Computed values

| Compound | Symmetry | Functional | Magnetic moment [μB/atom] |
|---|---|---|---|
| BaCa2LaSi2 | No. 129 | PBE | 0.12 |